Simulation summary

ZnCoO(PO4) [P-1, No. 2] was studied in r2SCAN+U, where its calculated smallest direct band-gap energy E_g,dir equals 1.70 eV. MgGe2O5 [P-1, No. 2] was studied in GW (G₀W₀@r2SCAN), where its calculated smallest direct band-gap energy E_g,dir equals 5.66 eV, its Z_VBM equals 0.79, its CBM quasiparticle weight Z equals 0.84, its calculated band gap with SOC equals 5.57 eV and its calculated SOC-corrected minimum direct gap equals 5.66 eV.